Simulation summary

Crystal & Space group & System & Functional & Remark & Result & measured \\
\hline
zinc orthotitanate & Imma, #74 & mobile holes (h⁺) & r2SCAN with spin–orbit coupling & - & Seebeck coefficient at 900 K (doping 1e+18 per cm³) 750 μV/K; Seebeck coefficient at 900 K (doping 1e+19 per cm³) 552 μV/K; Seebeck coefficient at 900 K (doping 1e+20 per cm³) 357 μV/K; Seebeck coefficient at 900 K (doping 1e+21 per cm³) 185 μV/K & - \\
Ni2Ta11Se8 & Pnnm & - & r²SCAN & - & electrons per atom (filled shells, Ni 3d) 8.6; band centre from the Fermi level (filled shells, Ni 3d) -2.90 eV; electrons per atom (filled shells, Ta 5d) 4.1; band centre from the Fermi level (filled shells, Ta 5d) -2.67 eV; electrons per atom (filled shells, Se 4p) 4.3; band centre from the Fermi level (filled shells, Se 4p) -4.30 eV & - \\
CaMg2Bi2 & P-3m1, #164 & calcium antisite on the magnesium site, defect formation energy minimized over growth conditions & r2SCAN+rVV10 with HSE06 band edges & - & formation energy with Fermi level at valence band top (charge 0) 0.43 eV & - \\
KSr(BH4)3 & Pna21 & - & HSE & - & calculated least direct gap 7.42 eV; calculated band gap with spin-orbit coupling 7.42 eV & - \\
AcMo(BO3)2 & R-3, #148 & - & r2SCAN+U & - & energy above hull 26 meV/atom; density 5.88 g/cm³; formation energy with spin-orbit coupling -2.891 eV/atom & - \\
In7GaTe3Se5 & P3m1, #156 & (0001) biaxial strain, ε = -1.5% & rev-vdW-DF2 & - & volume 31.1 Å³/atom & - \\
FeTa2Ga2 & P4/mbm, #127 & - & rSCAN & - & magnetic moment 0.45 μB/atom & - \\
sulvanite Cu3VS4 & P-43m, #215 & - & r²SCAN & - & density 3.95 g/cm³; energy above competing phases -122 meV/atom; cohesive energy 4.24 eV/atom & density = 4 g/cm³ (sulvanite) \\
Ba6Te5 & C2/m, #12 & neutral barium vacancy, 8j site at (0.25, 0.17, 0.25), Ba-rich conditions & r2SCAN+rVV10 & - & formation energy 2.15 eV & - \\
Sr2BiGaO6 & P21/c, #14 & - & r²SCAN & - & energy above hull 16 meV/atom; cohesive energy 4.77 eV/atom; density 7.00 g/cm³; formation energy with spin-orbit coupling -2.143 eV/atom & - \\
CoIrSb2 & P-3m1, #164 & - & r²SCAN & - & mean Bader basin volume (Co) 12.3 Å³; mean Bader basin volume (Ir) 20.4 Å³; mean Bader basin volume (Sb) 19.9 Å³ & - \\
CaWO4 & I41/amd & (100) surface, ending in O over CaWO2 & r²SCAN & - & outer atoms move out from slab middle (O) -0.08 Å & - \\
Sn3(AsO4)F3 & R3, #146 & - & r2SCAN shifted to the HSE06 gap & - & refractive index at long wavelengths 1.86; electronic permittivity 3.47; refractive index at 589 nm 1.92; birefringence at long wavelengths 0.015; birefringence at 589 nm 0.013; Abbe number 21 & - \\
Ba13Au14As14 & P-3, #147 & (2-1-11) surface & r²SCAN & - & work function 3.59 eV & - \\
Y2ZrC3 & I4/mmm, #139 & - & r²SCAN & - & density of states within about 0.2 eV of the Fermi level 0.603 states/eV per atom & - \\
RaPb2Br6 & P-31m, #162 & - & r2SCAN+rVV10 shifted to the HSE06 gap & - & onset of direct absorption at 1 per μm 4.38 eV; calculated onset above band gap 0.32 eV; onset of direct absorption at 10 per μm 4.70 eV; direct absorption at 589 nm 0.00 per μm; efficiency of an ideal solar cell 0.5 μm thick by direct absorption 0.0 % & - \\
C11H14Cl3NO3 & P21, #4 & - & r2SCAN+rVV10 & - & mean Bader basin volume (C) 9.5 Å³; mean Bader basin volume (H) 5.6 Å³; mean Bader basin volume (O) 17.5 Å³; mean Bader basin volume (N) 13.2 Å³; mean Bader basin volume (Cl) 29.2 Å³ & - \\
Na2Cr3Te2Se4 & C2/m, #12 & - & HSE & - & calculated band gap 0.00 eV & - \\
cubic Pd(111)/orthorhombic PdF4(100) interface & - & - & r2SCAN+rVV10 & this method failed a lab check: work of separation & work of separation 2.20 J/m² & - \\
B2 YAu & - & (100) surface, terminated by Y over Au & r²SCAN & - & work function 3.42 eV & - \\
AgZnInTe3 & Cm, #8 & - & r2SCAN+rVV10 & - & lattice thermal conductivity along a at 300 K by the Boltzmann equation in r2SCAN 2.29 W/(m K); lattice thermal conductivity along b at 300 K by the Boltzmann equation in r2SCAN 2.70 W/(m K); lattice thermal conductivity along c at 300 K by the Boltzmann equation in r2SCAN 2.16 W/(m K); free path beyond which half of the heat is carried at 300 K by the Boltzmann equation in r2SCAN 73.4 nm; mean lattice thermal conductivity with one isotope of each element at 300 K by the Boltzmann equation in r2SCAN 2.42 W/(m K); share of the heat-carrying phonons' scattering that is by four-phonon collisions at 300 K by the Boltzmann equation in r2SCAN 29.0 % & - \\
cubic Cr3Si(100)/tetragonal Li2CN2(213) interface & - & - & r2SCAN+rVV10 & - & shortest distance across 1.89 Å; interface dipole 0.78 eV & - \\
Bi4P2S3 & P-3m1 & - & r2SCAN+rVV10 & - & electron effective mass 0.15 m_e & - \\
Y4Zn2GaAl & R-3m, #166 & - & r²SCAN & - & mean Bader charge (Y) 1.44 e; mean Bader charge (Zn) -1.20 e; mean Bader charge (Ga) -1.81 e; mean Bader charge (Al) -1.52 e & - \\